Computed values

r2SCAN predicts that BaSrPb2O6 in Imm2 has a volume of the conventional unit cell (20 atoms) of 308.0 Å³.

PBEsol predicts that tetragonal Ba$_2$YTaO$_6$ has a volume of the conventional unit cell of 296.0 Å³ and a number of formula units Z of 2.

r2SCAN gives K$_4$NbO$_4$ in I$\bar{4}$ a volume of the conventional unit cell of 477.5 Å³ and a number of formula units Z of 2.

r2SCAN+rVV10 predicts that Ni$_7$PtGa$_{16}$S$_{32}$ in Cm has a volume of the conventional unit cell (Z = 2) of 2183 Å³.

PET-OMat-S (machine-learned potential) gives CrMoO$_6$ in P4/mbm a volume of the conventional unit cell (Z = 2) of 209.6 Å³.

PET-OMAD-S (machine-learned potential) predicts that SiGe7 in P3m1 has a volume of the conventional unit cell of 178.9 Å³, a number of formula units Z of 1 and a volume per atom of 22.36 Å³.

r2SCAN predicts that full-Heusler Pd$_2$MnSn has a volume of the conventional unit cell of 260.8 Å³ and a number of atoms in the cell of 16.

OFR2 gives MnAu$_2$Sn in Fm$\bar{3}$m a volume of the conventional unit cell (Z = 4) of 289.8 Å³.

r2SCAN+rVV10 predicts that BeAu$_2$I$_4$ in I4$_1$/a has a volume of the conventional unit cell of 976.4 Å³ and a number of formula units Z of 4.

r2SCAN gives KBaSrO$_6$At in F$\bar{4}$3m a volume of the conventional unit cell (Z = 4) of 667.8 Å³ and a volume per atom of 16.69 Å³.

r2SCAN+U predicts that CaV$_2$O$_5$ in Pmmn has a volume of the conventional unit cell (Z = 2) of 200.0 Å³ and a volume per atom of 12.50 Å³.

HSE06 gives MoAl$_4$ in R$\bar{3}$m a volume of the conventional unit cell (hexagonal axes) of 238.6 Å³ and a number of atoms in the cell of 15.